Ca2EuZn2Ga (I4/mmm); PET-OMat-S (machine-learned potential); unit cell volume 611.3 Å³; number of formula units Z 4